Calculated properties

* Se6UZr2 (P-31m): r²SCAN+rVV10 separation of the two highest valence bands in the VBM spin channel 0.57 eV
* Br4I2Rb2Re (I4/m): r²SCAN+rVV10 separation of the two highest valence bands in the VBM spin channel 0.11 eV